Calculated properties

W3Te2S4 (P1) was studied in r2SCAN+rVV10, where its volume of the unit cell (Z = 1) equals 189.0 Å³ and its volume per atom equals 21.00 Å³.
Within r2SCAN+U, Ni3SiO5 (R-3) is found to have a volume of the unit cell (hexagonal axes, Z = 6) of 642.1 Å³ and a volume per atom of 11.89 Å³.
CuNb3S6 (P3m1) was studied in DFT-r2SCAN, where its volume of the unit cell equals 188.2 Å³ and its number of formula units Z equals 1.
Within GFN1-xTB (tight binding), HfZrTi6N8 (Fmmm) is found to have a volume of the unit cell of 601.6 Å³, a number of atoms in the cell of 64 and a volume per atom of 9.399 Å³.
La3RuPb (Pm-3m) was studied in PET-OMAD-S (machine-learned potential), where its volume of the unit cell (5 atoms) equals 159.6 Å³.
Within CHGNet 0.3.0+D3(BJ) (machine-learned potential), copper indium disulfide (P6_3/mmc) (remark: doubtful: it relaxed to a cell whose proportions differ from the given one's by over 8%) is found to have a volume of the unit cell (8 atoms) of 172.9 Å³ and a volume per atom of 21.62 Å³.
K5LiIn2NHS5 (Cc) was studied in r2SCAN+rVV10, where its volume of the unit cell (60 atoms) equals 1511 Å³.
Within HISS+SOC, rocksalt hafnium(III) nitride is found to have a volume of the unit cell (Z = 4) of 91.62 Å³ and a volume per atom of 11.45 Å³.
Ga3Al3O6N2 (R-3m) was studied in DFT-r2SCAN, where its volume of the unit cell (hexagonal axes) equals 408.7 Å³ and its number of atoms in the cell equals 42.
MgCd2Zn3O6 (Cm) was studied in DFT-PBE, where its volume of the unit cell (Z = 2) equals 329.3 Å³.
Cu2HgIn2S5 (C2221) was studied in DFT-r2SCAN, where its volume of the unit cell equals 883.2 Å³, its number of formula units Z equals 4 and its volume per atom equals 22.08 Å³.
GaIn4N5 (I4/m) was studied in DFT-HSE06, where its volume of the unit cell equals 238.3 Å³ and its number of formula units Z equals 2.
Within SCAN, Nb3Ir (Pm-3n) is found to have a volume of the unit cell (8 atoms) of 134.1 Å³.
Sc2B2O4SeS (Cm) was studied in optB88-vdW, where its volume of the unit cell equals 327.6 Å³ and its number of atoms in the cell equals 20.
Within DFT-PBEsol, ScGaN2 (P3m1) is found to have a volume of the unit cell of 51.15 Å³, a number of atoms in the cell of 4 and a volume per atom of 12.79 Å³.
BaSbF (P4/nmm) was studied in r2SCAN+rVV10, where its volume of the unit cell (Z = 2) equals 170.5 Å³.
W3MoSe8 (P-6m2) was studied in GFN1-xTB (tight binding), where its volume of the unit cell (12 atoms) equals 228.4 Å³.
Cu2SnSe2S (Cc) was studied in DFT-r2SCAN, where its volume of the unit cell (24 atoms) equals 531.6 Å³.
Within DFT-r2SCAN, Nb3Pb (Pm-3m) is found to have a volume of the unit cell (Z = 1) of 76.61 Å³.
GaAl7Ge8O28 (P1) was studied in DFT-HSE06, where its volume of the unit cell (44 atoms) equals 510.8 Å³ and its volume per atom equals 11.61 Å³.
Na2LiCa3Mg3Sb2PTe3 (P31m) was studied in DFT-r2SCAN, where its volume of the unit cell (Z = 1) equals 417.3 Å³ and its volume per atom equals 27.82 Å³.
Within DFT-HSE06, Ti3WZn2 (P4/mmm) is found to have a volume of the unit cell of 94.52 Å³, a number of atoms in the cell of 6 and a volume per atom of 15.75 Å³.
CuAu-ordered InGaSb2 was studied in DFT-PBEsol, where its volume of the unit cell equals 125.8 Å³ and its number of formula units Z equals 1.
Ta2NiRh5 (Pbam) was studied in revTPSS, where its volume of the unit cell (16 atoms) equals 222.2 Å³ and its volume per atom equals 13.89 Å³.
Within DFT-PBEsol, CuGeP2 (I-42d) is found to have a volume of the unit cell of 294.2 Å³ and a number of atoms in the cell of 16.
Within vdW-DF-C09, Ti2TaW3 (Cmmm) is found to have a volume of the unit cell of 192.2 Å³ and a number of atoms in the cell of 12.
Within DFT-PBEsol, inverse spinel cobalt gallate (Imma) is found to have a volume of the unit cell (28 atoms) of 284.2 Å³.
Within DFT-r2SCAN, TaO2F (P4/mbm) is found to have a volume of the unit cell of 1199 Å³ and a number of formula units Z of 20.
La2Ir2Pt2P3 (I-4m2) was studied in PET-MAD-S 1.6 (machine-learned potential), where its volume of the unit cell equals 331.8 Å³ and its number of atoms in the cell equals 18.
Within DFT-PBEsol, W2Co8NiGa (P3m1) is found to have a volume of the unit cell of 135.7 Å³ and a number of atoms in the cell of 12.
AgSe (C2/c) was studied in DFT-PBEsol (remark: doubtful: it relaxed to a cell whose proportions differ from the given one's by over 8%), where its volume of the unit cell (Z = 4) equals 162.9 Å³ and its volume per atom equals 20.36 Å³.
Within DFT-PBEsol, Al4NPAs2 (Amm2) is found to have a volume of the unit cell (16 atoms) of 296.1 Å³ and a volume per atom of 18.51 Å³.